DFT results

Q: What does DFT-r2SCAN give for triclinic Sr4Zr3TiO12 [P-1, No. 2]?
A: The volume of the unit cell (20 atoms) is 268.0 Å³.

Task: estimate the PBE+D3(BJ) result for HfTaS2Se2 [P3m1].
Answer: unit cell volume (Z = 1) 127.5 Å³

Q: What does DFT-HSE06 give for monoclinic Cd2Sn2As3Sb [C2, No. 5]?
A: The unit cell volume is 477.1 Å³ and the number of atoms in the cell is 16.

Task: estimate the CHGNet 0.3.0 (machine-learned potential) result for tetragonal SrPd2InSi [P4/nmm, No. 129].
Answer: conventional cell volume 210.0 Å³ and number of formula units Z 2

Task: estimate the r2SCAN+U result for monoclinic Bi7Cu16SeO32 [C2, No. 5].
Answer: unit cell volume 1292 Å³ and number of formula units Z 2

Q: What does r2SCAN+rVV10 give for rhombohedral Sr4ON2 [R-3m, No. 166]?
A: The unit cell volume (hexagonal axes, Z = 3) is 466.8 Å³.

Task: estimate the PBE+U result for hexagonal CaEu2Ga3Si3 [P63/mmc, No. 194].
Answer: unit-cell volume (Z = 2) 410.8 Å³

Q: What does DFT-PBEsol give for monoclinic K2Cd2OSe2 [C2/m, No. 12]?
A: The unit cell volume (14 atoms) is 347.2 Å³.